Task: estimate the r2SCAN result for V<sub>2</sub>MoMn (P4/mmm).
Answer: T<sub>N</sub> 1470 K, mean-field critical temperature 2130 K, paramagnetic Curie temperature θ<sub>p</sub> -2650 K, energy width of the spin-wave spectrum 792 meV and largest spin-wave velocity 180 km/s

Task: estimate the r2SCAN result for ZrCrB (P4/nmm) (remark: With all its spins parallel, the crystal lies 0.13 meV per spin above this order in r2SCAN, which is far less than in the model. So its spins don't follow the model, and none of these values can be relied on).
Answer: T<sub>N</sub> 31 K, mean-field critical temperature 56 K and paramagnetic Curie temperature θ<sub>p</sub> -77 K

Q: What does r2SCAN+rVV10 give for KGd<sub>2</sub>AgSe<sub>4</sub> (Cmcm)?
A: The T<sub>N</sub> is 6.6 K, the mean-field critical temperature is 12 K, the paramagnetic Curie temperature θ<sub>p</sub> is -17 K, the energy width of the spin-wave spectrum is 1.1 meV, the largest spin-wave velocity is 0.53 km/s and the slowest spin-wave velocity v<sub>sw</sub> is 0.07 km/s.

Task: estimate the r2SCAN result for Ti<sub>2</sub>CrMnIr<sub>2</sub>Al<sub>2</sub> (P-4m2).
Answer: T<sub>N</sub> 471 K, mean-field critical temperature 661 K, paramagnetic Curie temperature θ<sub>p</sub> -286 K, energy width of the spin-wave spectrum 133 meV, largest spin-wave velocity 53 km/s and slowest spin-wave velocity v<sub>sw</sub> 40 km/s